1. In2Sb2S3Te3 (Cm): PBE+D3(BJ) unit-cell volume (20 atoms) 540.7 Å³
2. GaRhZr4 (I422): PET-OMat-S (machine-learned potential) unit-cell volume (12 atoms) 240.5 Å³, volume per atom 20.04 Å³
3. Co7Mn4Gd3B4 (Cmmm): PBE+U unit-cell volume 449.6 Å³, number of formula units Z 2
4. InCl (P4/nmm): r2SCAN+rVV10 unit-cell volume (4 atoms) 113.6 Å³, volume per atom 28.41 Å³
5. Co2Au6Ni (Fmmm): EAM (force field) unit-cell volume (Z = 4) 540.2 Å³
6. AlNdTeO6 (P-31c): r2SCAN+rVV10 unit-cell volume (18 atoms) 225.0 Å³
7. Al3Ni (C2/m): LDA unit-cell volume 106.4 Å³, number of formula units Z 2
8. W4Zn3MgSe16 (C2): r2SCAN unit-cell volume 1206 Å³, number of formula units Z 2, volume per atom 25.13 Å³
9. PdPo7O16 (P-1): r2SCAN unit-cell volume (48 atoms) 702.2 Å³
10. Lu3GeSi4 (Imma): r2SCAN unit-cell volume 599.0 Å³, number of atoms in the cell 32
11. Cs2NaLuF6 (Fm-3m): r2SCAN0 unit-cell volume 714.8 Å³, number of atoms in the cell 40
12. CsI2Cl (R3m): r2SCAN unit-cell volume (hexagonal axes) 520.0 Å³, number of atoms in the cell 12
13. Hg2Zn3CdS5Se (Cm): PBEsol unit-cell volume 538.8 Å³, number of formula units Z 2, volume per atom 22.45 Å³
14. Hg2Ba (P6/mmm): r2SCAN unit-cell volume 96.72 Å³, number of formula units Z 1
15. Ir8GeSi7 (R3): MACE-MPA-0 (machine-learned potential) unit-cell volume (hexagonal axes) 641.9 Å³, number of atoms in the cell 48, volume per atom 13.37 Å³
16. SnMgN2 (R3m): BLYP unit-cell volume (hexagonal axes, 12 atoms) 184.7 Å³